Computed values

CuAl2Se4 (copper aluminum selenide) in No. 121 by AM05 => N(E) within ~0.2 eV of EF 0.538 states/eV per atom
NbMo3Se6Te2 in No. 156 by rev-vdW-DF2 => mean atomic volume 21.9 A^3/atom
C10H9N3O2S in No. 2 by r2SCAN+rVV10 => average Bader volume of C 10.2 Å3, average Bader volume of H 5.9 Å3, average Bader volume of O 18.1 Å3, average Bader volume of N 15.0 Å3, average Bader volume of S 5.5 Å3
NiVSbO6 in No. 163 by r2SCAN+U shifted to the HSE06 gap => refractive index n (λ → ∞) 2.46, clamped-ion dielectric permittivity ε(∞) 6.05, refractive index n (λ = 589 nm) 2.72, long-wavelength refractive-index anisotropy 0.148, optical anisotropy Δn (589 nm) 0.127, direct absorption onset at α = 1 μm⁻¹ 2.61 eV
MgSnAsP in No. 24, substitutional Li impurity at the Mg site (Li_Mg), Δμ at the growth limit of lowest defect ΔHf by r2SCAN+rVV10 with HSE06 band edges => ΔEf(q = 0) with the Fermi energy at the VBM 1.63 eV, ΔEf(q = -1) with the Fermi energy at the VBM 1.68 eV
W-Mo compound W3Mo in No. 166 by DFT (r2SCAN) => mean atomic volume 15.8 A^3/atom
Sc4S in R-3m, at 0.5 GPa by MACE-MPA-0 (machine-learned potential) => lowest optical phonon frequency at Γ (imaginary shown as negative) 73.92 cm-1
Nb-Pt-Sn compound Nb2PtSn in No. 123 by DFT (r2SCAN) => Fermi-level DOS projected onto Nb 4d orbitals (per eV per Nb atom) 0.89, Fermi-level DOS projected onto Pt 5d orbitals (per eV per Pt atom) 0.42, Fermi-level DOS projected onto Sn 5s orbitals (per eV per Sn atom) 0.008, Fermi-level DOS projected onto Sn 5p orbitals (per eV per Sn atom) 0.18
Li2LaS3 (lithium lanthanum sulfide) in No. 164 by r2SCAN+SOC => mean atomic volume 21.0 A^3/atom
TlCrBr4 (thallium chromium bromide) in No. 15 by r2SCAN+U+rVV10 => VB effective density of states at room temperature 1.4e+20 cm^-3, energy offset ΔE to the next same-spin valence band 0.13 eV, energy separation between the spin-up and spin-down valence-band maxima 0.01 eV
Ca2LaTaO6 (calcium lanthanum tantalum oxide) in No. 7 by r2SCAN with spin–orbit coupling => valence-band spin-splitting energy 1 meV, conduction-band spin splitting 0.00 meV
Ca5Pm7Tl2Sn2N4 in No. 10 by DFT (r2SCAN) => heat of formation -1.06 eV per atom
NaAsS2 (0 1 0) surface in No. 14 by r2SCAN+rVV10 => surface energy per unit area 0.23 J/m2
film of orthorhombic Si2N2O(100) on rhombohedral InGaZnO4(11-20), fit 2 by r2SCAN+rVV10 => minimum atom–atom distance between film and substrate 1.61 Å
orthorhombic Sb2S3, substitutional Mg impurity at the Sb site (Mg_Sb), 4c site at fractional coordinates (0.03, 0.25, 0.17), growth optimized for forming this defect by r2SCAN+rVV10 with HSE06 band edges => defect formation energy at mid-gap 0.49 eV
Co-Ag-Cu-Rh compound Co2Ag2CuRh in No. 12 by PBEsol+DMFT => largest persistent d-electron local moment in the paramagnet 1.542 μ_B, largest unscreened (instantaneous) d-shell local moment 1.842 μ_B, quasiparticle mass enhancement 3.642
VMo3N in P4/nmm by DFT (r2SCAN) => maximum magnetic moment on an individual atom 0.99 μ_B, magnetization 0.00 T, magnitude of the spin polarisation P at the Fermi energy 0.00 %, energy change from FM to the most stable non-FM ordering -77 meV per magnetic atom
Y-Ru-Ag compound Y4Ru2Ag, thin film exposing the (0001) face, around 8 Å in thickness, indices relative to the ordered structure's axes, outermost Y exchanged for La by DFT (r2SCAN) => N(E) within ~0.2 eV of EF 0.492 states/eV per atom
Be19SiN10S2 in No. 194 by DFT (r2SCAN) => volumetric mass density 2.66 g/cm³, cohesion energy 5.01 eV per atom
Ba6TlSb2I3 in No. 12 by r2SCAN+rVV10 => Sb 5s electron count per atom (filled states) 1.8, occupied Sb 5s band center relative to the valence band maximum -8.30 eV, Sb 5p electron count per atom (filled states) 5.0, occupied Sb 5p band center relative to the valence band maximum -1.51 eV, I 5p electron count per atom (filled states) 5.7, occupied I 5p band center relative to the valence band maximum -4.78 eV
perovskite CaTiO3 in No. 62 by DFT (r2SCAN) => elastic modulus c44 114 GPa, elastic modulus c55 112 GPa, elastic modulus c66 127 GPa
CoSbO4 in No. 65 by r2SCAN+U => elastic modulus c11 555 GPa, elastic modulus c12 22.9 GPa, elastic modulus c13 133 GPa, elastic modulus c22 460 GPa, elastic modulus c23 159 GPa, elastic modulus c33 533 GPa
PbIn2ThTe4 (lead indium thorium telluride) in No. 10 by r2SCAN+rVV10 => heat of formation -0.72 eV per atom
Ca4GeN4 in No. 14, N-on-Ge antisite (N_Ge), Δμ at the growth limit of lowest defect ΔHf by r2SCAN with HSE06 band edges => ΔEf(q = +1) with the Fermi energy at the VBM 2.69 eV, ΔEf(q = -1) with the Fermi energy at the VBM 5.99 eV, ΔEf(q = -2) with the Fermi energy at the VBM 8.30 eV, ΔEf(q = -3) with the Fermi energy at the VBM 11.21 eV